First-principles data

Crystal  Symmetry  Method  Result
KTlMo$_2$O$_8$  P-3m1, no. 164  r2SCAN shifted to the HSE06 gap  refractive index at long wavelengths 1.86; electronic permittivity 3.46; refractive index at 589 nm 1.90; birefringence at long wavelengths 0.035; birefringence at 589 nm 0.035; Abbe number 27
C$_5$H$_9$FN$_2$O$_3$  P2$_1$2$_1$2$_1$, no. 19  r2SCAN+rVV10 shifted to the HSE06 gap  refractive index at long wavelengths 1.55; electronic permittivity 2.40; refractive index at 589 nm 1.56; birefringence at long wavelengths 0.100; birefringence at 589 nm 0.107; Abbe number 60
RbLiCrO4  P63  r2SCAN shifted to the HSE06 gap  refractive index at long wavelengths 1.82; electronic permittivity 3.32; refractive index at 589 nm 1.88; birefringence at long wavelengths 0.000; birefringence at 589 nm 0.004; Abbe number 19
C14H12O8S4  P-1  r2SCAN+rVV10 shifted to the HSE06 gap  refractive index at long wavelengths 1.91; electronic permittivity 3.63; refractive index at 589 nm 1.79; birefringence at long wavelengths 0.459; birefringence at 589 nm 0.657; onset of direct absorption at 1 per μm 1.59 eV
BaGd2O4  Fd-3m  r2SCAN shifted to the HSE06 gap  refractive index at long wavelengths 1.92; electronic permittivity 3.67; refractive index at 589 nm 1.95; Abbe number 35; onset of direct absorption at 1 per μm 4.96 eV; computed onset above band gap 0.47 eV
C15H23NO  C2  r2SCAN+rVV10 shifted to the HSE06 gap  refractive index at long wavelengths 1.64; electronic permittivity 2.70; refractive index at 589 nm 1.67; birefringence at long wavelengths 0.113; birefringence at 589 nm 0.126; Abbe number 38
Rb5NbS4F2  Amm2  r2SCAN+rVV10 shifted to the HSE06 gap  refractive index at long wavelengths 1.83; electronic permittivity 3.35; refractive index at 589 nm 1.91; birefringence at long wavelengths 0.018; birefringence at 589 nm 0.018; Abbe number 13
barium hexathiohypodiphosphate  P2$_1$/c, no. 14  r2SCAN+rVV10 shifted to the HSE06 gap  refractive index at long wavelengths 2.22; electronic permittivity 4.92; refractive index at 589 nm 2.30; birefringence at long wavelengths 0.107; birefringence at 589 nm 0.117; Abbe number 21
NaPdIO$_6$  P-31c, no. 163  r2SCAN shifted to the HSE06 gap  refractive index at long wavelengths 2.16; electronic permittivity 4.65; refractive index at 589 nm 2.27; birefringence at long wavelengths 0.314; birefringence at 589 nm 0.386; Abbe number 13
CsNa$_2$TlI$_4$  P2/m, no. 10  r2SCAN shifted to the HSE06 gap + spin-orbit coupling  refractive index at long wavelengths 1.97; electronic permittivity 3.88; refractive index at 589 nm 2.06; birefringence at long wavelengths 0.071; birefringence at 589 nm 0.091; Abbe number 14
K$_2$AuSb  Cmcm, no. 63  r2SCAN+rVV10 shifted to the HSE06 gap  refractive index at long wavelengths 2.76; electronic permittivity 7.62; refractive index at 589 nm 3.64; birefringence at long wavelengths 0.647; birefringence at 589 nm 1.539; onset of direct absorption at 1 per μm 1.86 eV
HgCrCl$_2$  C2/m, no. 12  r2SCAN+U+rVV10 shifted to the HSE06 gap  refractive index at long wavelengths 2.23; electronic permittivity 4.95; refractive index at 589 nm 2.38; birefringence at long wavelengths 0.378; birefringence at 589 nm 0.551; Abbe number 9.2
CuHgPaTe3  P21/m  r2SCAN+rVV10 shifted to the HSE06 gap  refractive index at long wavelengths 3.47; electronic permittivity 12.0; refractive index at 589 nm 3.67; birefringence at long wavelengths 0.427; birefringence at 589 nm 0.280; onset of direct absorption at 1 per μm 0.93 eV
NaEuAs$_2$O$_7$  C2, no. 5  r2SCAN shifted to the HSE06 gap  refractive index at long wavelengths 1.65; electronic permittivity 2.73; refractive index at 589 nm 1.67; birefringence at long wavelengths 0.035; birefringence at 589 nm 0.039; Abbe number 41
Cs2GaBSe4  C2  r2SCAN+rVV10 shifted to the HSE06 gap  refractive index at long wavelengths 2.10; electronic permittivity 4.43; refractive index at 589 nm 2.19; birefringence at long wavelengths 0.200; birefringence at 589 nm 0.229; Abbe number 18
K$_2$PdP$_2$  Cmcm, no. 63  r2SCAN+rVV10 shifted to the HSE06 gap  refractive index at long wavelengths 2.72; electronic permittivity 7.38; refractive index at 589 nm 3.57; birefringence at long wavelengths 0.524; birefringence at 589 nm 1.451; onset of direct absorption at 1 per μm 2.20 eV
Na2ReO3  P63/mcm  r2SCAN shifted to the HSE06 gap  refractive index at long wavelengths 2.14; electronic permittivity 4.58; refractive index at 589 nm 2.28; birefringence at long wavelengths 0.444; birefringence at 589 nm 0.656; onset of direct absorption at 1 per μm 3.35 eV
BaMn$_2$FeH$_8$  P-3, no. 147  r2SCAN shifted to the HSE06 gap  refractive index at long wavelengths 2.26; electronic permittivity 5.10; refractive index at 589 nm 2.38; birefringence at long wavelengths 0.129; birefringence at 589 nm 0.158; Abbe number 12
Cs3Tl3PbBr8  R-3m  r2SCAN shifted to the HSE06 gap + spin-orbit coupling  refractive index at long wavelengths 1.89; electronic permittivity 3.56; refractive index at 589 nm 1.96; birefringence at long wavelengths 0.017; birefringence at 589 nm 0.023; Abbe number 16
erbium iron borate  R32, no. 155  r2SCAN+U shifted to the HSE06 gap  refractive index at long wavelengths 1.92; electronic permittivity 3.67; refractive index at 589 nm 1.97; birefringence at long wavelengths 0.075; birefringence at 589 nm 0.082; Abbe number 23
Mg4Mn9O13  R3m  r2SCAN+U shifted to the HSE06 gap  refractive index at long wavelengths 1.97; electronic permittivity 3.88; refractive index at 589 nm 2.01; birefringence at long wavelengths 0.014; birefringence at 589 nm 0.017; Abbe number 31
Li$_3$SmTb$_2$Te$_6$  C2/m, no. 12  r2SCAN+rVV10 shifted to the HSE06 gap  refractive index at long wavelengths 2.79; electronic permittivity 7.77; refractive index at 589 nm 3.21; birefringence at long wavelengths 0.132; birefringence at 589 nm 0.264; onset of direct absorption at 1 per μm 2.73 eV
AgNi$_2$F$_6$  P4$_2$/mnm, no. 136  r2SCAN+U shifted to the HSE06 gap  refractive index at long wavelengths 1.72; electronic permittivity 2.96; refractive index at 589 nm 1.81; birefringence at long wavelengths 0.005; birefringence at 589 nm 0.038; onset of direct absorption at 1 per μm 2.84 eV
C$_{12}$H$_8$CaN$_2$O$_6$  P2$_1$/c, no. 14  r2SCAN+rVV10 shifted to the HSE06 gap  refractive index at long wavelengths 1.86; electronic permittivity 3.44; refractive index at 589 nm 1.93; birefringence at long wavelengths 0.545; birefringence at 589 nm 0.646; Abbe number 15
LiAcBe$_2$H$_8$  P-3, no. 147  r2SCAN shifted to the HSE06 gap  refractive index at long wavelengths 1.89; electronic permittivity 3.57; refractive index at 589 nm 1.94; birefringence at long wavelengths 0.007; birefringence at 589 nm 0.004; Abbe number 25
Bi$_2$Po$_2$S  R-3m, no. 166  r2SCAN+rVV10 shifted to the HSE06 gap  refractive index at long wavelengths 4.97; electronic permittivity 24.7; refractive index at 589 nm 6.14; birefringence at long wavelengths 0.348; birefringence at 589 nm 0.209; onset of direct absorption at 1 per μm 0.81 eV
ScPSe$_4$  C2/m, no. 12  r2SCAN+rVV10 shifted to the HSE06 gap  refractive index at long wavelengths 2.70; electronic permittivity 7.30; refractive index at 589 nm 3.25; birefringence at long wavelengths 0.339; birefringence at 589 nm 0.787; onset of direct absorption at 1 per μm 1.97 eV
KZrF5  P-1  r2SCAN shifted to the HSE06 gap  refractive index at long wavelengths 1.53; electronic permittivity 2.34; refractive index at 589 nm 1.54; birefringence at long wavelengths 0.052; birefringence at 589 nm 0.054; Abbe number 83
Na$_3$PrTb$_2$Te$_6$  C2/m, no. 12  r2SCAN+rVV10 shifted to the HSE06 gap  refractive index at long wavelengths 2.64; electronic permittivity 6.95; refractive index at 589 nm 3.00; birefringence at long wavelengths 0.177; birefringence at 589 nm 0.329; onset of direct absorption at 1 per μm 2.75 eV
YbYAl6(BO3)8  R32  r2SCAN shifted to the HSE06 gap  refractive index at long wavelengths 1.66; electronic permittivity 2.74; refractive index at 589 nm 1.67; birefringence at long wavelengths 0.063; birefringence at 589 nm 0.068; Abbe number 71
La2NiIrO6  P21/c  r2SCAN+U shifted to the HSE06 gap  refractive index at long wavelengths 2.52; electronic permittivity 6.33; refractive index at 589 nm 1.85; birefringence at long wavelengths 0.135; birefringence at 589 nm 0.192; onset of direct absorption at 1 per μm 1.43 eV
BaAg$_2$CrS$_4$  I-42m, no. 121  r2SCAN shifted to the HSE06 gap  refractive index at long wavelengths 2.86; electronic permittivity 8.16; refractive index at 589 nm 2.87; birefringence at long wavelengths 0.213; birefringence at 589 nm 0.310; onset of direct absorption at 1 per μm 1.26 eV